Computed values

With r2SCAN+U, we obtain for lithiophilite (LiMnPO4) a bulk modulus of 92 GPa.
Calculations on MgLaFe2Sb2 [P-3m1] with r²SCAN yield a density of states within about 0.2 eV of the Fermi level of 0.518 states/eV per atom, a spin polarisation near the Fermi level of -89.15 % and a largest spin moment on one atom of 2.679 μB.
Calculations on Cu7Al [Fm-3m] with MS-B86bl yield a density of states within about 0.4 eV of the Fermi level of 0.293 states/eV per atom.
With r²SCAN, we obtain for Pt7Ni [Fm-3m] (+1% biaxial strain in the (001) plane) a density of 19.76 g/cm³, a mean distance to the nearest neighbour of 2.756 Å, a shortest distance from Ni to its first shell of neighbours of 2.756 Å, a longest distance from Ni to its first shell of neighbours of 2.787 Å and a strain normal to the (001) plane of -1.284 %.
Calculations on W4S6TeSe [Cm] with PET-MAD-S 1.6+D3(BJ) (machine-learned potential) yield a shear modulus (Hill average) of 34.34 GPa, a Young's modulus (Hill average) of 85.08 GPa, a highest zone-centre vibration of the computed cell of 413.1 cm⁻¹, an energy of mixing from W2S3Se and W2S3Te in the Pm structure of 0.049 meV/atom and a Poisson's ratio (Hill average) of 0.239.
With r²SCAN, we obtain for Gd3MnB7 [Cmcm] (remark: metallic, and in good metals electrons carry most of the heat) a bulk over shear modulus of 1.18, a longitudinal sound speed of 6.52 km/s, a transverse sound speed of 4.11 km/s, a mean sound speed of 4.53 km/s, a Debye temperature of 593 K and a minimum lattice thermal conductivity of 1.6 W/(m K).
Calculations on the (211) CoAl2 surface [Fd-3m] (no spin) with r²SCAN yield a surface energy of 2.0 J/m2.
With r²SCAN, we obtain for Y2PtCuAl4 [Amm2] a density of states within about 0.2 eV of the Fermi level of 0.246 states/eV per atom.
With r²SCAN, we obtain for ScPd2B [P6222] an energy of formation of -0.7 eV/atom.
Calculations on Pd4AuS [C2/c] with r²SCAN yield a mean Bader basin volume (Pd) of 15.9 Å³, a mean Bader basin volume (Au) of 18.7 Å³ and a mean Bader basin volume (S) of 13.5 Å³.
Calculations on NaBiO2 [C2/c] with r²SCAN yield a mean electron mass of 0.41 m_e.
Calculations on Cs2Li2CdCl6 [C2/m] with HSE06 yield a calculated least direct gap of 5.27 eV and a calculated band gap with spin-orbit coupling of 5.27 eV.
Calculations on Na3Ba(NO3)4 [R32] with HSE06 yield a calculated band gap of 0.0 eV.
Calculations on HfNb5Mo6 [Immm] with r²SCAN yield a calculated band gap of 0.0 eV.
Calculations on LaPt6B2 [P6/mmm] with r²SCAN (remark: metallic, and in good metals electrons carry most of the heat) yield a bulk over shear modulus of 3.72, a longitudinal sound speed of 4.14 km/s, a transverse sound speed of 1.84 km/s, a mean sound speed of 2.08 km/s, a Debye temperature of 241 K and a minimum lattice thermal conductivity of 0.66 W/(m K).
Calculations on Cs2PoO3 [P-3] with r2SCAN+rVV10 shifted to the HSE06 gap yield a refractive index at long wavelengths of 1.82, an electronic permittivity of 3.31, a refractive index at 589 nm of 1.86, a birefringence at long wavelengths of 0.080, a birefringence at 589 nm of 0.092 and a Abbe number of 27.